Computed values

r²SCAN run on silver titanate [C2/c, monoclinic] finished: energy of the self-trapped electron level below the conduction band edge = 1.02 eV, electron self-trapping energy = 0.08 eV, electron self-trapping energy at a metal or metalloid site = 0.08 eV